Simulation summary

1. tetragonal SrMgSbF (space group P4/nmm), O(Sb) center, in the growth regime where the defect forms most readily: r2SCAN with HSE06 band edges formation energy in the +1 charge state with the Fermi level at the valence band maximum 0.47 eV, formation energy in the 0 charge state with the Fermi level at the valence band maximum 2.13 eV, formation energy in the -1 charge state with the Fermi level at the valence band maximum 4.12 eV